Simulation summary

trigonal Li$_3$Mg$_6$Sb$_3$N$_2$ [P$\bar{3}$m1] | r2SCAN+rVV10 | magnetic moment: 0.00 μB/formula unit
orthorhombic TlOs$_2$O$_2$Br$_4$ [Cmmm] | r2SCAN+rVV10 | magnetic moment: 0.00 μB/formula unit